Calculated properties

We ran r2SCANh on B1 magnesium sulfide and found that its cell volume (Z = 4) is 140.4 Å³.